Simulation summary

## MgGeO3 (space group P21/m, monoclinic)
r2SCAN+D3(BJ) results
conventional cell volume (Z = 2): 118.8 Å³

## BaCuZnSn (space group R3m)
PBEsol+D3(BJ) results
conventional cell volume (hexagonal axes): 285.9 Å³
number of formula units Z: 3

## PtRu5NbTa (space group Pmm2, orthorhombic)
PET-OMat-S (machine-learned potential) results
conventional cell volume: 119.6 Å³
number of atoms in the cell: 8

## SnGa2GeS6 (space group Fdd2, orthorhombic)
rVV10 results
conventional cell volume (160 atoms): 3902 Å³
volume per atom: 24.39 Å³

## GaIn7Mg4 (space group P-1, triclinic)
DFT (r2SCAN) results
conventional cell volume: 278.5 Å³
number of atoms in the cell: 12

## Hf2CaSrO6 (space group I-42m, tetragonal)
MACE-MPA-0 (machine-learned potential) results
conventional cell volume: 270.8 Å³
number of atoms in the cell: 20

## AlGaBa2 (space group R3m, rhombohedral)
r2SCAN+rVV10 results
conventional cell volume (hexagonal axes): 478.1 Å³
number of formula units Z: 3
volume per atom: 39.84 Å³

## PdBaTe (space group I41md, tetragonal)
DFT (PBEsol) results
conventional cell volume: 339.8 Å³
number of formula units Z: 4

## SmGaSe2 (space group Pm)
DFT (PBEsol) results
conventional cell volume: 90.08 Å³
number of formula units Z: 1

## Sn3Ti2SSe9 (space group Cm, monoclinic)
rVV10 results
conventional cell volume (30 atoms): 753.6 Å³
volume per atom: 25.12 Å³

## SnMgTe2 (space group R-3m, rhombohedral)
r2SCAN+rVV10 results
conventional cell volume (hexagonal axes): 350.2 Å³
number of formula units Z: 3

## Ni4DyP2 (space group P42/mnm, tetragonal)
DFT (r2SCAN) results
conventional cell volume (Z = 2): 177.5 Å³
volume per atom: 12.68 Å³